{"compound": "Ac2BiIrO8", "space_group": "P-1", "system": "calculated at 600 K", "method": "r2SCAN meta-GGA", "κL ∥ a (within one 100 nm grain) [W m-1 K-1]": 1.4, "single-grain lattice thermal conductivity κl (b axis, 100 nm grain) [W m-1 K-1]": 2.3, "grain-interior phonon thermal conductivity parallel to c at 100 nm grain size [W m-1 K-1]": 3.2}
{"compound": "NbW3Al2N6", "space_group": "P1", "system": "neutral v_N (site 4 of 4), 36 atoms per supercell, pure elements as reference", "method": "HSE06 hybrid DFT", "remark": "doubtful: it includes the strain energy of another functional's geometry", "energy of formation [eV]": 1.77}
{"compound": "CaPbTi2O6", "space_group": "Pmm2", "method": "HSE06 hybrid DFT", "unit-cell edge length a [Å]": 3.718, "lattice constant b [Å]": 7.551, "density ρ [g/cc]": 5.554, "average nearest-neighbor distance ⟨dNN⟩ [Å]": 1.952}
{"compound": "Tl2TeO6", "space_group": "P321", "method": "r2SCAN meta-GGA", "average volume per atom [Å^3/atom]": 13.4}
{"compound": "marcasite-type RuAs2", "space_group": "Pnnm", "method": "DD-RSH-CAM with spin-orbit coupling", "calculated DD-RSH-CAM direct–fundamental gap difference Eg,dir − Eg [eV]": 0.61}
{"compound": "Co2ZrGe2", "space_group": "I4/mmm", "system": "+1.6% biaxial strain in the (110) plane", "method": "HSE06 hybrid DFT", "lowest optical phonon frequency at Γ (imaginary shown as negative) [cm⁻¹]": 133.3}
{"compound": "CaPdTeO6", "space_group": "P-31c", "system": "calculated at 600 K", "method": "r2SCAN meta-GGA", "median heat-carrier speed in the least thermally conductive direction [km s⁻¹]": 1.6, "median lifetime of heat-carrying phonons along the direction of lowest thermal conductivity [ps]": 6.8}
{"compound": "ScZrAl", "space_group": "I4mm", "method": "r2SCAN meta-GGA", "L* (CIELAB colour)": 79, "redness (a*)": -5, "color parameter b*": 8, "CIE 1976 a,b chroma": 10}